DFT results

1. GeHfO4 (space group I41/a): r2SCAN+rVV10 formation energy -2.90 eV per atom
2. amorphous Ge23In15Te62: r2SCAN+rVV10 (remark: a learned potential made the glass) density 5.58 g/cm³
3. defect chalcopyrite CdGa2S4 (space group I-4): strained cells' stresses (r2SCAN) longitudinal modulus, as AMSET was given it 74 GPa
4. NaLi2CeI6 (space group R3): r2SCAN+U volume 37.0 Å³ per atom
5. BaP2Ru2 (space group I4/mmm): DFT (r2SCAN) formation energy -1.08 eV per atom
6. Ga3RhSr4 (space group Pmm2): DFT (r2SCAN) volume 29.8 Å³ per atom
7. Ca2YS3 (space group P-3m1): DFT (r2SCAN) volume 22.2 Å³ per atom
8. amorphous Zn56Si24In12Ga8 oxide: DFT (r2SCAN) (remark: a learned potential made the glass) static dielectric constant 10.768